- LaTi4S8 in R-3m: r²SCAN conventional cell volume (hexagonal axes, Z = 3) 847.1 Å³
- CaLaFe2C2 in Imma: GGA-PBEsol cell volume V (24 atoms) 383.7 Å³
- Ni4Zn3Si in P4/mmm: r²SCAN unit cell volume 91.36 Å³, number of atoms in the cell 8, volume per atom 11.42 Å³
- CaMn2P2 in P21/m: PET-OMat-S (machine-learned potential) unit-cell volume 161.6 Å³, number of formula units Z 2, volume per atom 16.16 Å³
- Sn2FeTe2F2 in P-4m2: GGA-PBEsol unit cell volume 149.4 Å³, number of atoms in the cell 7, volume per atom 21.35 Å³
- Zr8Zn24H in P4/mmm: r²SCAN cell volume 527.0 Å³, number of atoms in the cell 33
- CoNi2Si6 in Immm: LAK unit cell volume (Z = 2) 232.7 Å³
- BaCu2As2 in P4/nmm: r²SCAN unit-cell volume 199.0 Å³, number of formula units Z 2
- CsLi2P in R-3m: GGA-PBEsol volume of the conventional unit cell (hexagonal axes, 12 atoms) 295.6 Å³
- Co2MnSi in Cmcm: r²SCAN cell volume 175.2 Å³, number of atoms in the cell 16
- MgHgS2 in P3m1: AM05 conventional cell volume 96.90 Å³, number of formula units Z 1, volume per atom 24.23 Å³
- Sr2CuGe in Amm2: PET-OMAD-S (machine-learned potential) unit cell volume (8 atoms) 221.3 Å³
- RbMgCrBr6 in P312: PET-OMat-S (machine-learned potential) volume of the conventional unit cell (Z = 1) 311.8 Å³, volume per atom 34.64 Å³
- Sr2AgCuS2F2 in P-4m2: optB88-vdW volume of the unit cell 143.9 Å³, number of atoms in the cell 8
- La5Nb2O12 in C2/m: r²SCAN cell volume V (38 atoms) 594.3 Å³
- SiSe2 in P21/c: SCAN+rVV10 unit-cell volume 319.2 Å³, number of atoms in the cell 12, volume per atom 26.60 Å³
- GeSn4C in P3m1: vdW-DF-cx volume of the unit cell 162.9 Å³, number of atoms in the cell 6, volume per atom 27.15 Å³
- SiSn in I-4m2: GFN1-xTB (tight binding) volume of the unit cell 75.63 Å³, number of formula units Z 2
- NaCdBO3 in C2/c: GGA-PBEsol cell volume 286.4 Å³, number of formula units Z 4
- Ag2TiV2S6 in C2/m: r²SCAN cell volume V (Z = 2) 455.0 Å³
- Cd3Hg5S4Se4 in P3m1: MACE-MPA-0 (machine-learned potential) volume of the unit cell 460.1 Å³, number of atoms in the cell 16
- Rb3UTe4 in P2/c: r2SCAN+rVV10 cell volume V (Z = 2) 673.4 Å³
- ZnIn in P-6m2: CHGNet 0.3.0 (machine-learned potential) cell volume V 44.48 Å³, number of formula units Z 1
- Pb2AlTaO6 in P4/mmm: LDA unit cell volume 118.4 Å³, number of formula units Z 1, volume per atom 11.84 Å³